SnZnSeTe [Pm, #6] was studied in r²SCAN, where its computed minimum vertical band gap equals 0.236 eV. Y₂HfO₅ [Cmcm, #63] (under biaxial strain of +1.2% in the (001) plane) was studied in PBE0@PBE, where its computed minimum vertical band gap equals 6.654 eV. In2O6BrCl [R3m] was studied in r²SCAN0+SOC, where its computed minimum vertical band gap equals 5.427 eV. Sb2STe2 [P2/m] was studied in B3PW91, where its computed minimum vertical band gap equals 1.035 eV and its median optical transition energy equals 2.628 eV.